Crystal; Symmetry; Case; Functional; Remark; Result; measured
orthorhombic Sr2Ca6Mn7FeO24; Amm2; -; r2SCAN+U; -; site moments (Fe) 3.39 μB; -
monoclinic Na2C3O2; C2/c; -; r²SCAN; -; mean electron mass 2.70 m_e; -
RbSn2Br5; I4/mcm; holes; r2SCAN with spin–orbit coupling; -; "Seebeck coefficient at 300 K (doping 1e+18 per cm³) 678 μV/K; Seebeck coefficient at 300 K (doping 1e+19 per cm³) 479 μV/K; Seebeck coefficient at 300 K (doping 1e+20 per cm³) 284 μV/K; Seebeck coefficient at 300 K (doping 1e+21 per cm³) 108 μV/K"; -
triclinic ZnCdSn2P3As; P1; -; r²SCAN; -; energy of formation -0.22 eV/atom; -
tetragonal ordered Zn0.8Cd0.2S; I-4m2; -; r²SCAN; -; "density 4.300 g/cm³; mean distance to the nearest neighbour 2.358 Å; lattice constant a 3.864 Å; lattice constant c 27.63 Å; mean distance from the Zn site to its 4 nearest neighbours 2.342 Å"; -
rhombohedral PrPaO4; R-3m; -; HSE; 4f levels left out; calculated band gap 4.97 eV; -
trigonal Mg2In2Se5; P-3m1; magnesium monovacancy, optimal growth conditions for forming the defect; r2SCAN+rVV10 with HSE06 band edges; -; "formation energy with Fermi level at valence band top (charge +4) 0.31 eV; formation energy with Fermi level at valence band top (charge +3) 0.37 eV; formation energy with Fermi level at valence band top (charge +2) 0.72 eV; formation energy with Fermi level at valence band top (charge +1) 2.03 eV; formation energy with Fermi level at valence band top (charge 0) 1.77 eV; formation energy with Fermi level at valence band top (charge -1) 2.46 eV"; -
KNO3; R3m; -; r²SCAN; -; static permittivity 4.4; KNO3 (niter, Pnma): static permittivity 5
WSe2(0001) (P63/mmc)/Ba3As2O8(0001) (R-3m); -; -; r2SCAN+rVV10; -; "work of separation 0.32 J/m²; shortest distance across 3.59 Å; interface dipole 0.32 eV"; -
monoclinic C6H4IN3; P21/c; -; r2SCAN+rVV10; -; "energy above hull 394 meV/atom; cohesive energy 4.93 eV/atom; density 2.48 g/cm³; formation energy with spin-orbit coupling 0.174 eV/atom"; -
triclinic Rb2CuCr4O14·2H2O; P-1; -; r2SCAN shifted to the HSE06 gap; -; "onset of direct absorption at 1 per μm 3.91 eV; calculated onset above band gap 0.19 eV; onset of direct absorption at 10 per μm 4.79 eV; direct absorption at 589 nm 0.00 per μm; efficiency of an ideal solar cell 0.5 μm thick by direct absorption 0.1 %"; -
triclinic C18H12BrNO3; P1; -; r2SCAN+rVV10; -; "electron density of states mass 19 m_e; effective density of conduction states at 300 K 2e+21 per cm³; distance to the next conduction band 0.04 eV; hole mass 20 m_e; hole density of states mass 8.5 m_e; effective density of valence states at 300 K 6.2e+20 per cm³"; -
orthorhombic ZrPtZn; Cmcm; -; vdW-DF2; -; energy of formation -0.86 eV/atom; -
monoclinic Ba4AsN; P2/m; -; r2SCAN+rVV10; -; "electrons per atom (filled shells, N 2p) 4.7; band centre from the Fermi level (filled shells, N 2p) -1.84 eV"; -
tetragonal Zr4MnBi2; I4/mcm; -; r²SCAN; -; "field gradient Vzz (Zr) 4.05 ×10²¹ V/m²; field gradient's asymmetry (Zr) 0.33; quadrupole coupling size (Zr) 17.2 MHz; highest NQR line (Zr) 5.06 MHz; field gradient Vzz (Mn) 0.98 ×10²¹ V/m²; field gradient's asymmetry (Mn) 0.00"; -
orthorhombic Mg2PdO3; Immm; -; TM; doubtful: it includes the strain energy of another functional's geometry; energy of formation -1.85 eV/atom; -
cubic CuInGa; F-43m; -; r²SCAN; -; volume 18.4 Å³/atom; -
monoclinic Cs3Cr2SnCl9; C2; -; r2SCAN+U+rVV10 shifted to the HSE06 gap; -; "calculated onset above band gap 0.06 eV; onset of direct absorption at 10 per μm 2.72 eV; direct absorption at 589 nm 0.00 per μm; efficiency of an ideal solar cell 0.5 μm thick by direct absorption 17.9 %"; -
triclinic C4H4B2N20; P-1; -; HSE; -; "calculated least direct gap 2.96 eV; calculated band gap with spin-orbit coupling 2.92 eV"; -
orthorhombic Sc4Bi2AsTe; Cmmm; -; HSE; -; density of states within about 0.2 eV of the Fermi level 0.320 states/eV per atom; -
monoclinic AgPd2Te4; P2/m; -; r2SCAN+rVV10; -; "electrons per atom (filled shells, Ag 4d) 9.8; band centre from the Fermi level (filled shells, Ag 4d) -4.55 eV; electrons per atom (filled shells, Pd 4d) 9.2; band centre from the Fermi level (filled shells, Pd 4d) -3.49 eV; electrons per atom (filled shells, Te 5s) 1.9; band centre from the Fermi level (filled shells, Te 5s) -11.72 eV"; -
orthorhombic SrPtH4; Immm; -; r2SCAN+rVV10; -; calculated band gap 1.90 eV; -
tetragonal Hf2MnZn; P4/mmm; -; r²SCAN; metallic, and in good metals electrons carry most of the heat; "bulk over shear modulus 2.05; longitudinal sound speed 4.46 km/s; transverse sound speed 2.42 km/s; mean sound speed 2.70 km/s; Debye temperature 314 K; minimum lattice thermal conductivity 0.79 W/(m K)"; -
zincblende BePo; -; -; GGA-PBEsol; -; "hole mass (harmonic mean over directions) 0.180 m_e; shear modulus (Hill average) 32.92 GPa; Young's modulus (Hill average) 81.41 GPa; elastic constant C11 82.98 GPa; elastic constant C12 35.77 GPa"; -
trigonal Sc2Au4Cd3; P-3m1; -; HSE; -; volume 19.3 Å³/atom; -
L21 ZrCo2Al; -; -; r²SCAN; -; volume 13.8 Å³/atom; -
hexagonal Cd(OH)Cl; P63mc; p-type conduction; HSE06 with spin–orbit coupling; -; "Seebeck coefficient at 900 K (doping 1e+18 per cm³) 872 μV/K; Seebeck coefficient at 900 K (doping 1e+19 per cm³) 674 μV/K; Seebeck coefficient at 900 K (doping 1e+20 per cm³) 475 μV/K; Seebeck coefficient at 900 K (doping 1e+21 per cm³) 277 μV/K"; -
rhombohedral BaCa2Mg9; R-3m; -; r²SCAN; -; "mean Bader charge (Ba) 1.04 e; mean Bader charge (Ca) 1.27 e; mean Bader charge (Mg) -0.40 e"; -
tetragonal Lu6Al2CO; P4/mmm; (2,2) superlattice; GGA-PBEsol; -; density of states within about 0.4 eV of the Fermi level 0.430 states/eV per atom; -
tetragonal Sr2MgRh4Ge3; P-4m2; -; r²SCAN; -; resistivity times mean free path along worst axis 22.6 ×10⁻¹⁶ Ω m²; -
monoclinic V5Pd; C2/m; biaxial ε∥ = -2.25%, (001) plane; MEAM (force field); doubtful: it relaxed to a cell whose proportions differ from the given one's by over 8%; volume 13.8 Å³/atom; -
a-Si38.5O30.8N30.8; -; -; r2SCAN+rVV10; "a learned potential made the glass; this method failed its lab check; its conductivities tend to be low"; "Allen-Feldman thermal conductivity at 300 K 1.13 W/(m K); thermal diffusivity at 300 K 0.596 mm²/s"; -